Calculated properties

compound & symmetry & system & theory & remark & surface formation energy [J/m^2] \\
\hline
Hg$_2$Ti$_4$N(100) & Fd$\bar{3}$m & - & r²SCAN+rVV10 & - & 1.66 \\
ordered Ta$_{0.6}$Nb$_{0.4}$C(010) & Immm & 6.7-Å-thick slab & r²SCAN & - & 1.63 \\
AlF$_3$(110) & Pm$\bar{3}$m & - & r²SCAN & - & 0.81 \\
Cu$_2$SrAsSb(100) & P4/nmm & 4.4-Å-thick slab & r²SCAN & - & 0.65 \\
VO2 & P4/nmm & (212) surface & r²SCAN & - & 0.31 \\
Ba4Bi2O9 & P-1 & (01-1) surface & r²SCAN & may be polar & 0.66 \\
Hf$_3$Sc$_4$O$_{12}$(1$\bar{2}$0) & P$\bar{1}$ & - & r²SCAN & - & 1.24 \\
Ru$_3$Co(0001) & P6$_3$/mmc & - & r²SCAN & - & 2.58 \\
CoMnSi$_4$(103) & I4$_1$/acd & non-spin-polarized & r²SCAN & - & 2.00 \\
beta-Mn-type Al$_2$Mo$_3$C(321) & - & - & r²SCAN & - & 2.35 \\
Zn$_2$Au$_8$Sb(10$\bar{1}$4) & R$\bar{3}$c & - & r²SCAN & - & 0.65 \\
CdBaPo$_2$(017) & Pnma & - & r²SCAN+rVV10 & - & 0.48 \\